Simulation summary

## 1T-PtS2 in P-3m1
HSE06 + SOC results
intrinsic a-axis thermopower at 600 K: -571 μV/K
intrinsic a-axis thermopower at 900 K: -331 μV/K
Seebeck coefficient S_c of the undoped material at 900 K: -154 μV/K

## Al2 Au1 Pd6 in Fmmm, No. 69
MACE-MPA-0 (machine-learned potential) results
minimum optical phonon frequency ω_min at the Γ point (imaginary modes negative): 48.06 cm-1

## Co1 Nb1 in Pnma, No. 62
mBEEF results
density of electronic states g(E) within roughly 0.2 eV on either side of the Fermi level: 0.598 states/eV per atom

## At2 Ca1 in P-3m1, No. 164
DD-RSH-CAM results
computed energy gap: 4.7 eV

## Bi2 Ho1 K3 Se6 in C2/m, No. 12
DFT-HSE06 results
remark: 4f levels left out
computed energy gap: 2.5 eV

## Bi2 S3 in C2/m, No. 12
r2SCAN+rVV10 results
formation energy: -0.4 eV per atom
expt.: Bi2 S3 (orthorhombic, Pnma): formation enthalpy = -143.1 kJ/mol (298 K)

## Cu2 Ni1 O4 in I41/a, No. 88
r2SCAN+U results
T_CW: -40 K

## Cl2 Hf1 in P63/mmc, No. 194
rev-vdW-DF2 results
volume per atom: 21 Å³ per atom

## ordered Mg0.2Hg0.8Se0.2Te0.8 in R3m, No. 160
PET-OMat-S+D3(BJ) (machine-learned potential) results
formation energy: -0.2 eV per atom

## Sm2Mo3O12 in C2/c
DFT-r2SCAN results
remark: 4f levels left out
computed energy gap: 3.7 eV

## YbHg2P2 in P-3m1
DFT-HSE06 results
C44: 17.83 GPa
Poisson's ratio (Voigt–Reuss–Hill average): 0.288
longitudinal wave speed c_L in a polycrystal: 3.227 km/s
polycrystalline shear wave velocity: 1.761 km/s
θ_D^el: 206.6 K

## Ba1 O4 W1 in P21/m, No. 11
DFT-r2SCAN results
11 component of the elastic stiffness tensor in Voigt notation: 71.1 GPa
12 component of the elastic stiffness tensor in Voigt notation: 87.5 GPa
13 component of the elastic stiffness tensor in Voigt notation: 17.9 GPa
22 component of the elastic stiffness tensor in Voigt notation: 198 GPa
23 component of the elastic stiffness tensor in Voigt notation: 34.8 GPa
33 component of the elastic stiffness tensor in Voigt notation: 93.9 GPa

## ordered Sr0.25Ca0.75Pt in P4/mmm, No. 123
DFT-r2SCAN results
remark: metallic, and in good metals electrons carry most of the heat
K/μ: 3.11
longitudinal sound velocity v_L: 3.34 km/s
shear sound velocity: 1.58 km/s
average sound speed v_avg: 1.78 km/s
T_Debye: 190 K
minimal lattice thermal conductivity (k_min): 0.46 W/m-K

## Hf1 Pt2 Si1(112) slab in Cmcm, No. 63, PtSi termination above PtHf
DFT-r2SCAN results
surface formation energy: 1.7 J m⁻²

## Ag2 Cd1 O4 in I41/a, No. 88, Cd self-interstitial
r2SCAN with HSE06 band edges results
remark: further charges may be stable
E(0/+2) - E_VBM: 1.58 eV
E_CBM - E(0/+2): 0.57 eV

## Zr3GeO in Cmcm
r2SCAN with the coupling to phonons results
Sommerfeld coefficient γ (r2SCAN, SOC-corrected where applicable): 5.46 mJ/(mol K²)

## Ag2CuGeS4 in I-4
DFT-r2SCAN results
minimum Ge–S interatomic distance: 2.24 Å
minimum Cu–S interatomic distance: 2.27 Å
minimum Ag–S interatomic distance: 2.51 Å

## double perovskite Ca2FeSbO6, calculated at 300 K
r2SCAN+U results
median MFP of heat-carrying phonons: 37 nm
median group velocity of heat-carrying phonons: 3.8 km/s
median lifetime of heat-carrying phonons: 8.0 ps

## Er1 P1 S1(100) slab in Pnma, No. 62, P termination above ErS
DFT-r2SCAN results
displacement of surface phosphorus atoms away from the middle of the slab: -0.05 Å

## Au1 Ga1 S2 in Cc, No. 9
DFT-r2SCAN results
11 component of the elastic stiffness tensor in Voigt notation: 79.0 GPa
12 component of the elastic stiffness tensor in Voigt notation: 23.1 GPa
13 component of the elastic stiffness tensor in Voigt notation: 35.2 GPa
22 component of the elastic stiffness tensor in Voigt notation: 36.3 GPa
23 component of the elastic stiffness tensor in Voigt notation: 21.0 GPa
33 component of the elastic stiffness tensor in Voigt notation: 40.6 GPa

## Al1 Li3 N2 in Ia-3, No. 206, N-on-Al antisite
r2SCAN with HSE06 band edges results
E(+1/+2) - E_VBM: 0.74 eV
E_CBM - E(+1/+2): 3.41 eV
E(0/+1) - E_VBM: 0.98 eV
E_CBM - E(0/+1): 3.17 eV
E(−2/0) - E_VBM: 2.28 eV
E_CBM - E(−2/0): 1.87 eV

## bixbyite In2O3 in Ia-3, No. 206, Al-for-In substitution complexed with a Si-for-In substitution
PBE0 results
remark: the host may rearrange around Al_In–Si_In(+3)
E(+2/+3) - E_VBM: 0.60 eV

## Pd4Ag3Sb in I4/mmm
DFT-r2SCAN results
volume per atom: 16 Å³ per atom

## Mg1 S2 Zr1 in P63/mmc, No. 194, in the MgZrSe2 lattice
DFT-HSE06 results
computed min. direct gap: 1.208 eV

## KZrS2 in R-3m
DFT-r2SCAN results
modulus of elasticity in shear: 38.8 GPa
Young's modulus: 96.1 GPa
Poisson's ratio σ: 0.24
mass per unit volume: 3.59 g/cm³
bulk modulus −V(∂P/∂V): 61.4 GPa
universal elastic anisotropy (A_U): 0.85

## Pu2 Rb3 Te6 Th1 in C2/m, No. 12
r2SCAN+rVV10 results
minimum Th–Te interatomic distance: 3.15 Å
minimum Pu–Te interatomic distance: 3.21 Å
minimum Rb–Te interatomic distance: 3.62 Å

## Al1 Nb1 in Cmmm, No. 65
DFT-r2SCAN results
real part ε_1 of the complex permittivity for 633 nm light: -4.3
ε″(633 nm): 18

## Ba2CuO2Br in R-3m, at 300 K
r2SCAN+rVV10 results
phonon thermal conductivity: 4.6 W/m-K
lattice thermal conductivity κ_pure of isotopically pure material: 4.7 W/m-K
κ_ph with boundary scattering for 100 nm grains: 3.4 W/m-K
phonon thermal diffusivity D_ph: 3.2 mm²/s
volumetric specific heat at constant volume: 1.45 MJ/(m³ K)
heat-capacity-weighted anharmonic phonon linewidth as a percentage of frequency: 1.9

## C7H3NO4Pb(011) slab in P21/c, No. 14, H (out of C2O2H3) termination above H (out of ONH), C, a half-occupied layer of C, PbO, ON (out of ONH), Pb, C2O2H2 (out of C2O2H3) and OH, from the bulk band edges
DFT-HSE06 results
surface IP: 6.8 eV

## cubic CoAl2O4(110) with a fcc Al(110) overlayer
r2SCAN+rVV10 results
remark: this method failed a lab check: work of separation
ideal work of separation: 1.70 J m⁻²

## H1 N1 Ti1 in F-43m, No. 216, shear strain of +1.5% between the [001] and [110] directions
PET-OMat-S (machine-learned potential) results
remark: without LO-TO splitting
top zone-centre optical mode: 1130 cm-1

## Au1 Bi1 Yb1 in P63mc, No. 186
r2SCAN + SOC results
remark: The undoped crystal's own electrons and holes change the coefficient by 10 μV/K or more up to 10²¹ per cm³ at 300 K, up to 10²¹ at 600 K and up to 10²¹ at 900 K, and the second set's often at heavier doping and lower temperature too. Those values, of which some even have their sign reversed, hang on the overlap, and on giving electrons and holes the same relaxation time. r2SCAN can close a real gap
σ/τ (undoped, 300 K): 41 ×10¹⁸ per Ω m s
σ/τ (undoped, 600 K): 71 ×10¹⁸ per Ω m s
σ/τ (undoped, 900 K): 110 ×10¹⁸ per Ω m s